* OsNd2LiO6 (space group P2_1/c, no. 14): HSE06 (remark: 4f levels left out) calculated smallest direct gap 2.42 eV
* UCuKTe3 (space group Cmcm, no. 63): HSE06 calculated smallest direct gap 1.73 eV
* NiCm2SnO6 (space group P2_1/c, no. 14): r²SCAN+U calculated smallest direct gap 3.34 eV, calculated electronic band gap Eg with SOC included 2.85 eV
* KSbO5H4 (space group P-1, no. 2): HSE06 calculated smallest direct gap 5.27 eV
* CaZnMnN2 (space group P3m1): HSE06 calculated smallest direct gap 1.67 eV
* Fe8Co3ZnO16 (space group P1, no. 1): r²SCAN calculated smallest direct gap 0.56 eV
* K5OIBr2 (space group Immm, no. 71): HSE06 calculated smallest direct gap 2.54 eV, calculated electronic band gap Eg with SOC included 2.54 eV, calculated min. direct gap (incl. SOC) 2.54 eV
* Sr2Si5N8 (space group Pmn2_1, no. 31): PBE0 calculated smallest direct gap 5.26 eV; vs experimental value: optical gap 4.4 eV (approximate, reflection spectrum)
* MoSc2O6 (space group P321, no. 150): PBE0 calculated smallest direct gap 4.66 eV, calculated electronic band gap Eg with SOC included 4.52 eV, theoretical density 4.50 g/cm³, formation energy with respect to competing phases 78 meV per atom
* Pb5RaS6 (space group C2/m, no. 12): r²SCAN+rVV10 calculated smallest direct gap 1.34 eV, calculated electronic band gap Eg with SOC included 0.87 eV
* Rb6O2Se (space group C2/m, no. 12): r²SCAN+rVV10 calculated smallest direct gap 0.62 eV
* NaSnAsO7C (space group P2_1, no. 4): r²SCAN calculated smallest direct gap 3.13 eV, calculated electronic band gap Eg with SOC included 3.08 eV
* Mn9P8O32 (space group P-1, no. 2): r²SCAN+U calculated smallest direct gap 0.36 eV
* ZnAl2Se4 (space group I-42m): HSE06 calculated smallest direct gap 3.08 eV, calculated electronic band gap Eg with SOC included 2.95 eV, calculated min. direct gap (incl. SOC) 2.95 eV; vs experimental value: ZnAl2Se4 (I-4): band gap 3.68 eV (single crystal, 10 K, direct, from A exciton series limit, E||c, excitonic reflection spectra), band gap 3.5 eV (single crystal, 298 K)
* In2PdLi3O6 (space group C2/m, no. 12): HSE06 calculated smallest direct gap 2.04 eV
* AgNa3O2 (space group Ibam, no. 72): HSE06 calculated smallest direct gap 2.48 eV